Simulation summary

With r2SCAN, we obtain for Ca2Pt3Al9 (space group C2/c) an electronic density of states at the Fermi level N(EF) of 0.16 per eV per atom.
With r²SCAN+rVV10, we obtain for FrEuPS4 (space group P21/m) a μ_Eu of 6.84 μB.
Calculations on ScInBr6 (space group Fm-3m) with HSE06 yield a calculated minimum direct band gap of 1.981 eV.
Calculations on Zr4FeZn3 (space group P4/mmm) with r2SCAN yield a G of 41 GPa.
Calculations on a bilayer with TiNBr on top of PtSe2 with HSE06 with r²SCAN's spin-orbit shift yield a calculated Eg(PtSe2) of 1.74 eV and a calculated Eg(TiNBr) of 1.60 eV.
Calculations on K3Mn4F12 (space group Im-3m) with r²SCAN+U yield a total magnetic moment per atom of 1.00 μB per atom.
Calculations on IrPTe (space group P213) with SOGGA11 (remark: without LO-TO splitting) yield an ω_max(Γ) of 382 cm^-1.
With r2SCAN, we obtain for LaNiRhSbP (space group P4/nmm) an average interband ε₂ between 800 and 2500 nm of 33.
Calculations on CaLaCu3 (space group Cmcm) with r2SCAN yield a plasma energy of 3.92 eV, a Fermi-surface rms average of vF of 4.67 ×10⁵ m/s, a bulk resistivity × electron mean free path of 16.2 ×10⁻¹⁶ Ω m², a minimum plasma frequency of 3.42 eV, a maximum Drude plasma frequency of 4.55 eV and a ρλ along the most favorable axis of 12.5 ×10⁻¹⁶ Ω m².
Calculations on ordered Ta1.5Nb0.5V3Ge (space group P3m1) with phonons alone in r²SCAN, at 300 K yield an electron MFP at room temperature of 1.4 nm.
Calculations on a strontium vacancy defect in tetragonal perovskite SrHfO3 with r²SCAN with HSE06 band edges (remark: The perfect crystal gains by a distortion that a defect or a carrier set off in another calculation, so it is probably unstable at 0 K, and these numbers are for the undistorted form) yield a number of unpaired electrons in the +2 charge state of 0.00, a number of unpaired electrons in the -1 charge state of 1 and a number of unpaired electrons in the -2 charge state of 0.00.
Calculations on ordered Ta0.625Nb0.375 (space group P4/mmm) with r2SCAN yield a resistivity × MFP, worst axis of 5.72 ×10⁻¹⁶ Ω m².
Calculations on Sr2NCl (space group R-3m) with r2SCAN yield an energy above the convex hull of 0.0 meV per atom, an E_coh of 4.10 eV per atom and a mass per unit volume of 4.05 g/cm^3.
With r²SCAN+rVV10, we obtain for the Rh(001)–Ta3N5(011) (pseudobrookite structure) interface a metal–substrate distance of 0.70 angstrom.
Calculations on ordered In0.5Ga0.5Se0.5S0.5 (space group P63mc) with r²SCAN with independent particles and HSE06's gap, at long wavelengths yield a long-wavelength birefringence in the independent-particle approximation of 0.060 and an independent-particle refractive index in the long-wavelength limit of 2.65.
With r2SCAN, we obtain for YPd2Al2 (space group P4/nmm) a CIE 1976 lightness of 83, an a* value of 3, a CIE b* of 17 and a CIE 1976 a,b chroma of 17.